Computed values

Within r2SCAN+rVV10, SiH₂Br₂ (Fdd2, #43) is found to have a mean electron effective mass of 0.64 electron masses. TaCo2Ga (Fm-3m) (-3.6% biaxial strain in the (001) plane, other dimensions held) was studied in DFT (PBEsol) (remark: without LO-TO splitting), where its highest zone-center phonon frequency equals 256 cm⁻¹. Within r2SCAN+rVV10, CaLaY₂Sb₄ (P2/m, #10) is found to have a nearest neighbours (Y–Sb) of 3.10 Å, a nearest neighbours (Ca–Sb) of 3.21 Å and a nearest neighbours (La–Sb) of 3.22 Å. Within DFT (r2SCAN), PuMnAl₂ (Cmcm, #63) is found to have a formation energy of -0.39 eV per atom. 3R-CaGe₂ (R3̄m, #166) was studied in DFT (r2SCAN), where its plasma energy (a) equals 1.6 eV and its plasma energy (c) equals 2.3 eV. the junction between GaAs₁₋ₓSbₓ (x = 0.4375) and InₓAl₁₋ₓAs (x = 0.1875), pseudomorphic on InP(110) was studied in HSE06 + SOC, where its electron barrier from the first layer into the second equals 0.400 eV, its hole barrier from the first layer into the second equals 0.732 eV, its theoretical first layer's gap equals 0.653 eV and its theoretical second layer's gap equals 1.784 eV. CoNiAl2 (Fm-3m) was studied in SCAN, where its volume equals 11.6 Å³ per atom. SrCa₂WN₄ (Pmn2₁, #31) (600 K) was studied in DFT (r2SCAN), where its lattice thermal conductivity (a) equals 3.9 W/(m K), its lattice thermal conductivity (b) equals 2.5 W/(m K) and its lattice thermal conductivity (c) equals 3.9 W/(m K). amorphous AlTiOx (Al:Ti = 79:21) was studied in r2SCAN+rVV10 (remark: a learned potential made the glass), where its density equals 3.38 g/cm³. Within DFT (r2SCAN), Fe₃Rh₃Si₂ (R3m, #160) is found to have a states at the Fermi level per eV per atom of its element (Fe 3d) of 0.65, a states at the Fermi level per eV per atom of its element (Rh 4d) of 0.45 and a states at the Fermi level per eV per atom of its element (Si 3p) of 0.21. Zr2NiIr (Amm2) was studied in DFT (r2SCAN), where its interband ε2 (3 eV) equals 17 and its interband ε2 (5 eV) equals 12. Within r2SCAN+U, Na2Cu5Si4O14 (P-1) is found to have a largest atomic moment of 0.72 μB, a magnetisation of 0.00 T and a lead of parallel spins over the best other order of -7 meV per magnetic atom. LiSbP2S6 (R3) was studied in DFT (r2SCAN), where its density equals 2.74 g/cm³, its energy above competing phases equals 3 meV/atom and its cohesive energy equals 3.38 eV/atom. Within DFT (r2SCAN), ScFeSi (Pnma, #62) is found to have an elongation of the equilibrium shape of 1.02, a flatness of the equilibrium shape of 1, a share of the equilibrium shape on its main form of face of 36 %, a mean surface energy of the equilibrium shape of 1.80 J/m², a formation energy of a 5 nm particle of -0.390 eV per atom and a sphericity of the equilibrium shape of 0.95. Within DFT (r2SCAN), BaRuIn₃ (Pm3̄m, #221) is found to have a net magnetic moment of 0.11 μB per atom. Within r2SCAN+rVV10, RbNaNpBr₆ (P3̄1c, #163) is found to have a nearest neighbours (Np–Br) of 2.77 Å, a nearest neighbours (Na–Br) of 2.93 Å and a nearest neighbours (Rb–Br) of 3.36 Å. Within DFT (r2SCAN), Ba₂GaGeN (P2₁/m, #11) is found to have a density of 5.29 g/cm³, an energy above competing phases of -46 meV/atom and a cohesive energy of 3.87 eV/atom. Within hybrid DFT (HSE06), CrMo2S4 (C2/c) is found to have a theoretical least direct gap of 0.97 eV. Within r2SCAN+U, NaCeSn2Br8 (P2/m) is found to have an energy above hull of 35 meV/atom and a density of 4.07 g/cm³. Within DFT (r2SCAN), CdSiAsP (Cc, #9) (300 K) is found to have a lattice thermal conductivity (a) of 10 W/(m K), a lattice thermal conductivity (b) of 8.6 W/(m K) and a lattice thermal conductivity (c) of 10 W/(m K). Within HISS, Cs₂K₂Cd₄AsP₃ (Cm, #8) is found to have a volume of 30.7 Å³ per atom. BaMg2(AsO4)2 (R-3) was studied in DFT (r2SCAN), where its shear modulus equals 47 GPa and its Young's modulus equals 114 GPa. Within DFT (r2SCAN), RuCoAl (Cmcm, #63) (biaxial ε_∥ = +0.8%, (001) plane) is found to have a lattice constant a of 4.250 Å, a lattice constant b of 8.768 Å, a lattice constant c of 4.203 Å, a density of 7.930 g/cm³, a mean distance to the nearest neighbour of 2.471 Å and a shortest distance from Co to its first shell of neighbours of 2.465 Å. Ca₂Ni (Cmcm, #63) was studied in DFT (r2SCAN), where its states at the Fermi level per eV per atom of its element (Ca 3d) equals 0.43 and its states at the Fermi level per eV per atom of its element (Ni 3d) equals 0.45. P6₃/mmc La (0001)/F4̄3m BAs (110) was studied in r2SCAN+rVV10 (remark: this method failed a lab check: work of separation), where its work of separation equals 2.34 J/m². Sc₃ZnC (P6₃/m, #176) was studied in DFT (r2SCAN), where its volume equals 18.4 Å³ per atom. Au (111)/SrO (001) was studied in r2SCAN+rVV10 (remark: this method failed a lab check: a work of adhesion's change between two substrates), where its work of separation equals 0.860 J/m², its work of adhesion (at most twice the metal's surface energy) equals 0.856 J/m² and its contact angle equals 107 degrees. Li incorporated on the Sr sublattice (Li(Sr)) in BaSr₂MgSi₂O₈ (P3̄m1, #164) was studied in r2SCAN with HSE06 band edges (remark: further charges may be stable), where its zero phonon line (electron capture at charge 0) equals 5.33 eV, its relaxation energy (electron capture at charge 0) equals 1.27 eV, its mean phonon energy (electron capture at charge 0) equals 64 meV, its lower bound on the Huang Rhys factor (electron capture at charge 0) equals 19.7, its classical barrier to nonradiative capture (electron capture at charge 0) equals 3.25 eV and its emission peak if radiative (electron capture at charge 0) equals 4.06 eV. Sr₄Bi₂O (I4mm, #107) was studied in r2SCAN and r2SCAN+rVV10, where its largest Pockels coefficient equals 3.17 pm/V, its largest n3r equals 76.0 pm/V and its largest n3r over the permittivity along the field equals 2.39 pm/V. Within hybrid DFT (HSE06), K₂In₂Te₃ (C2/m, #12) is found to have a theoretical band gap of 1.63 eV. Within DFT (r2SCAN), Zr₈Rh₃Cu (P4/mmm, #123) is found to have an electrons per atom (filled shells, Zr 4d) of 3.0, a band centre from the Fermi level (filled shells, Zr 4d) of -1.77 eV, an electrons per atom (filled shells, Rh 4d) of 8.3, a band centre from the Fermi level (filled shells, Rh 4d) of -3.03 eV, an electrons per atom (filled shells, Cu 3d) of 9.7 and a band centre from the Fermi level (filled shells, Cu 3d) of -3.28 eV. In₂Si (I4/mcm, #140) was studied in DFT (PBEsol), where its density of states within about 0.2 eV of the Fermi level equals 0.397 states/eV per atom, its Drude plasma energy (mean over directions) equals 9.042 eV, its Drude plasma energy (in the basal plane) equals 8.564 eV, its Drude plasma energy (along c) equals 9.929 eV, its resistivity times mean free path, ρλ (mean over directions) equals 7.732 10⁻¹⁶ Ω m² and its resistivity times mean free path, ρλ (in the basal plane) equals 8.470 10⁻¹⁶ Ω m².